Calculated properties

## Ba2Bi2CuZnF14 [C2/c]
r²SCAN shifted to the HSE06 gap results
absorption threshold for vertical transitions at α = 1 μm⁻¹: 7.17 eV
calculated offset of the absorption onset above the band gap: 2.35 eV
absorption threshold for vertical transitions at α = 10 μm⁻¹: 8.37 eV
direct contribution to the absorption coefficient at 589 nm: 0.00 per μm
maximum theoretical PV efficiency for a 0.5-micrometer-thick absorber (direct absorption only): 0.0 %

## laitakarite (Bi4Se3) [#166]
r²SCAN with spin–orbit coupling results
remark: The undoped crystal's own electrons and holes change the coefficient by 10 μV/K or more up to 10²⁰ per cm³ at 300 K, up to 10²⁰ at 600 K and up to 10²¹ at 900 K, and the second set's often at heavier doping and lower temperature too. Those values, of which some even have their sign reversed, hang on the overlap, and on giving electrons and holes the same relaxation time. r2SCAN can close a real gap. HSE06 gives these bands no gap
ni(300 K): 9.5e+19 cm^-3
ni(600 K): 1.2e+20 cm^-3
ni(900 K): 1.7e+20 cm^-3

## 4H-silicon carbide, complex formed by Si-site Ga and C-site P
HSE06 hybrid DFT results
remark: at or just beyond a band edge in HSE06
trap level Et − Ev (+1/0): -0.07 eV
trap depth Ec − Et (+1/0): 3.21 eV

## ZB gallium(III) arsenide, complex formed by Ga-site Be and a Li interstitial defect
HSE06 hybrid DFT results
pairing energy ((Be_Ga-Li_i)⁰ formed from Be_Ga⁻¹ + Li_i⁺¹, energy cost of separating the pair): 0.32 eV

## Cs4Au2HI [#63]
r²SCAN+rVV10 results
heat of formation: -0.61 eV atom⁻¹

## CaAuSb [P63mc]
r2SCAN meta-GGA results
electronic density of states N(EF) with SO coupling: 0.02 per eV per atom

## In0.625Al0.375As0.875Sb0.125–indium phosphide heterointerface, coherently strained to (001)-oriented InP
HSE06 with spin–orbit coupling results
electron barrier from In0.625Al0.375As0.875Sb0.125 into InP: -0.021 eV
hole barrier from In0.625Al0.375As0.875Sb0.125 into InP: 0.510 eV
calculated bandgap of In0.625Al0.375As0.875Sb0.125: 0.896 eV
calculated bandgap of InP: 1.384 eV

## magnesium vanadium oxide (Mg3V2O5) [#71]
r²SCAN+U results
B0: 174 GPa

## cadmium zinc selenide (CdZn3Se4) [#38]
r2SCAN meta-GGA results
average total dielectric constant (electronic + ionic): 9.6
average polar phonon energy: 29 meV
mean phonon energy: 18 meV

## Cu3Mo2O9 [Pnma]
r2SCAN meta-GGA results
effective electron mass in the c direction: 12 mₑ
electron effective mass along a: 32 mₑ

## sodium barium gallium selenide (NaBaGaSe3) [#62]
r²SCAN with spin–orbit coupling results
SOC-induced valence-band spin splitting: 0.00 meV
spin-splitting parameter α of the valence band: 0.00 eV Å
spin-splitting energy ΔE (CB): 0.00 meV
conduction-band spin-splitting coefficient α: 0.00 eV Å

## calcium rhodium carbide (Ca3RhC4) [#12]
r2SCAN meta-GGA results
CIE L*: 60
CIELAB red-green coordinate a*: -3
CIELAB b*: -2
metric chroma C*ab: 3

## C5H13N3O3 [P-1], -1% biaxial strain in the (001) plane
HSE06+D3(BJ) results
remark: doubtful
CBM effective mass: 5.83 mₑ

## Y4CuTe2Se [#10]
r²SCAN+rVV10 results
remark: metallic, and in good metals electrons carry most of the heat
Pugh ratio (K/G): 1.96
longitudinal wave speed cL: 4.36 km s⁻¹
transverse elastic wave velocity vt: 2.40 km s⁻¹
Debye-averaged speed of sound: 2.68 km s⁻¹
Debye temperature: 268 K
theoretical minimum κL: 0.58 W/m·K

## Rb2AgPS4 [#2]
r²SCAN+rVV10 results
elastic modulus c24: -1.3 GPa
elastic modulus c25: -2.1 GPa
elastic modulus c26: -7.1 GPa
elastic modulus c34: -0.2 GPa
elastic modulus c35: -4.0 GPa
elastic modulus c36: 2.4 GPa

## Rb3TaBr2F6 [#12]
r2SCAN meta-GGA results
energy above the convex hull: 63 meV atom⁻¹
cohesive energy Ec: 4.46 eV atom⁻¹
density ρ: 3.41 g cm⁻³
formation energy with SOC: -2.947 eV atom⁻¹